Ta5N6 [P63/mcm] by r2SCAN -> crystallographic density Dx 13.53 g cm⁻³, energy relative to competing phases 17 meV/atom, cohesive energy Ec 7.50 eV atom⁻¹, electronic DOS g(EF) 0.35 per eV per atom
tetragonal FeV2O4 by r2SCAN -> crystallographic density Dx 5.01 g cm⁻³, energy relative to competing phases 0 meV/atom, electronic DOS g(EF) 0.48 per eV per atom [experiment: FeV2O4 (spinel, Fd-3m): density = 4.89 g/cm³ (X-ray density)]